DFT results

| Compound | Space group | Functional | Result |
|---|---|---|---|
| BaPd₂Al₉ | P6/mmm | r²SCAN | unit cell volume 233.4 Å³; number of formula units Z 1 |
| NaCaOF | P4/mmm | r²SCAN | unit cell volume 53.48 Å³; number of formula units Z 1; volume per atom 13.37 Å³ |
| RbCaLuF₆ | P6̄ | WC | unit cell volume (Z = 1) 120.5 Å³ |
| TiTaSi | I4/mmm | r2SCAN+SOC | unit cell volume (12 atoms) 198.3 Å³ |
| GaAl₂BSb₄ | R3m | r²SCAN | unit cell volume (hexagonal axes) 636.1 Å³; number of formula units Z 3; volume per atom 26.51 Å³ |
| LiNb₃O₈ (lithium triniobate) | P2₁/c | HSE | unit cell volume 549.1 Å³; number of atoms in the cell 48 |
| CaSc₄O₆ | Cmcm | r²SCAN | unit cell volume 510.0 Å³; number of formula units Z 4; volume per atom 11.59 Å³ |
| WRuIr₆ | P4/mmm | r²SCAN | unit cell volume (8 atoms) 114.2 Å³ |
| Ni₃GeSi | P6̄m2 | r2SCAN+rVV10 | unit cell volume 60.50 Å³; number of atoms in the cell 5 |
| Mg2Cd2Se3Te | P3m1 | SevenNet-0+D3(BJ) (machine-learned potential) | unit cell volume 231.3 Å³; number of atoms in the cell 8 |
| GaPO₄ (gallium phosphate) | I4̄ | PET-OMat-S (machine-learned potential) | unit cell volume (12 atoms) 187.7 Å³ |
| NaSi₂BO₆ | I4̄ | r²SCAN | unit cell volume 478.8 Å³; number of atoms in the cell 40 |
| IrPt | Pm3̄m | HSE12 | unit cell volume (2 atoms) 29.57 Å³ |
| Cu8Hg3TaSi4Te8Se8 | C2 | r2SCAN+rVV10 | unit cell volume (Z = 2) 1581 Å³ |
| Sr2TeSe | P4/mmm | PET-OMAD-S (machine-learned potential) | unit cell volume 132.3 Å³; number of formula units Z 1; volume per atom 33.08 Å³ |
| Mg₃CdS₄ | Cmmm | PBEsol+D3(BJ) | unit cell volume (16 atoms) 282.5 Å³; volume per atom 17.66 Å³ |